DFT results

PBEsol + spin-orbit coupling gives antiperovskite Y3SnC a phonon energy below which half of the resistivity at 77 K lies of 15 meV. DFT (r2SCAN) predicts that tetragonal CaZnGa3 (I-4m2) has a phonon energy below which half of the resistivity at 77 K lies of 9.8 meV. DFT (r2SCAN) gives cubic Pd3Te4 (Fd-3m) a phonon energy below which half of the resistivity at 77 K lies of 9.3 meV. DFT (r2SCAN) predicts that orthorhombic Mo2N (Pmmn) has a phonon energy below which half of the resistivity at 77 K lies of 22 meV. DFT (r2SCAN) predicts that Zr3In (Pm-3m) has a phonon energy below which half of the resistivity at 77 K lies of 14 meV.